With r2SCAN meta-GGA, we obtain for MnNi6Al in P4/mmm a net moment per formula unit of 6.40 μB.

Calculations on Nb9O21(PO4) in C2 with r2SCANh yield a net moment per formula unit of 0.00 μB.

Calculations on Fe3CoNi12 in P4/mmm with GGA-PBEsol (remark: another spin order may be lower) yield a net moment per formula unit of 17.61 μB.

Calculations on Zn4Te3Se in P-43m, cubic with r2SCAN+D4 yield a net moment per formula unit of 0.00 μB.

Calculations on delafossite CuTaN2 in R-3m with r2SCAN meta-GGA yield a net moment per formula unit of 0.00 μB.

With r2SCAN+rVV10, we obtain for CaNi2SiAs in P4/nmm, tetragonal a net moment per formula unit of 0.00 μB.

With WC, we obtain for Co3Si in Cmcm, orthorhombic a net moment per formula unit of 2.79 μB.

With r2SCAN+U, we obtain for VHP2O7 in P21, monoclinic a net moment per formula unit of 2.00 μB.

Calculations on K2Ti7Mn2O19 in C2/m, monoclinic with r2SCAN meta-GGA yield a net moment per formula unit of 0.00 μB.

With r2SCAN meta-GGA, we obtain for Hf2ZrO6 in P42/nmc, tetragonal a net moment per formula unit of 0.00 μB.

Calculations on Ba6Pd5 in R-3, rhombohedral with r2SCAN meta-GGA yield a net moment per formula unit of 0.00 μB.

With GGA-PBEsol, we obtain for Mn4Fe4Co in I4/mmm, tetragonal (remark: another spin order may be lower) a net moment per formula unit of 14.07 μB.

Calculations on lanthanum sulfide bromide (LaSBr) in Pnma, orthorhombic with r2SCAN+rVV10 yield a net moment per formula unit of 0.00 μB.

Calculations on Hf2Ge in I4/mcm, tetragonal with r2SCAN meta-GGA yield a net moment per formula unit of 0.00 μB.

Calculations on GeH4 in R-3m with r2SCAN+rVV10 yield a net moment per formula unit of 0.00 μB.

With rev-vdW-DF2, we obtain for 2H-niobium diselenide in P63/mmc, hexagonal a net moment per formula unit of 0.00 μB.